Calculated properties

When hexagonal C3MoW2 (P-6m2) is calculated with DFT-PBEsol, the cell volume is 61.46 Å³, the number of formula units Z is 1 and the volume per atom is 10.24 Å³.